Simulation summary

hexagonal PdCu₃Ga₃ (P6₃/m) | r2SCAN | ε′(633 nm): -2.8 | imaginary relative permittivity (2nk) at 633 nm: 18
CsCuF3 (P4/mbm), (101) surface, 10.0 Å film | PBEsol (remark: doubtful) | surface electron affinity χ: 5.4 eV
orthorhombic Ta₄Au (Fmmm) | r2SCAN | G-modulus: 49.6 GPa | Young's modulus: 137 GPa | lateral contraction ratio ν: 0.39 | calculated density: 17.2 g cm⁻³ | bulk modulus B: 198 GPa | elastic anisotropy (universal index): 1.7
hexagonal LaCuSb (P6̄m2) | r2SCAN | 5s orbital population per Sb atom (occupied states): 1.5 | occupied Sb 5s band centre relative to EF: -10.03 eV | 5p orbital population per Sb atom (occupied states): 3.8 | occupied Sb 5p band centre relative to EF: -3.15 eV
YZr2F11 (Ibam) | r2SCAN | a-axis electron effective mass: 1.8 m0 | me*[010]: 2.4 m0 | effective mass of electrons along the crystallographic c axis: 43 m0
amorphous C50H50 at 2.273 g/cm³ | r2SCAN+rVV10 (remark: a learned potential made the glass; the glass is under strong stress; this method failed its lab check; its conductivities tend to be low) | Allen–Feldman thermal conductivity κAF at T = 600 K: 2.07 W/m·K
tetragonal La₂FeAl₄Ge₂ (I4/mmm) | r2SCAN | Vzz(La): 4.82 ×10²¹ V/m² | ηQ(La): 0.07 | magnitude of CQ(La): 24.0 MHz | highest nuclear quadrupole resonance frequency of lanthanum: 5.15 MHz | Vzz(Fe): 3.48 ×10²¹ V/m² | ηQ(Fe): 0.03
monoclinic BaSnSiSe₄ (P2₁/m) | HSE06 | computed lowest direct bandgap: 2.69 eV | computed band gap including spin-orbit coupling: 2.45 eV | computed smallest same-k valence-to-conduction gap with SOC: 2.63 eV
orthorhombic Hg(OH)F (P2₁2₁2₁) | r2SCAN | energy above hull (E_hull): 0.0 meV per atom | cohesive energy: 2.77 eV per atom | calculated density: 7.69 g cm⁻³ | SOC-corrected formation energy: -1.129 eV per atom
tetragonal Ba₅In (P4/mmm), -2.4% (100) biaxial strain | HSE12 | lowest zone-center optical phonon frequency (negative if imaginary): 21.73 1/cm
triclinic Mg₂Nb₂O₇ (P1̄), hole carriers | r2SCAN + spin-orbit coupling | thermoelectric power (TEP) at 600 K with doping of 1e+18 per cubic centimetre: 776 μV/K | thermoelectric power (TEP) at 600 K with doping of 1e+19 per cubic centimetre: 577 μV/K | thermoelectric power (TEP) at 600 K with doping of 1e+20 per cubic centimetre: 380 μV/K | thermoelectric power (TEP) at 600 K with doping of 1e+21 per cubic centimetre: 189 μV/K
cubic HfZrFeCo (F4̄3m) | r2SCAN | D(EF): 0.45 per eV per atom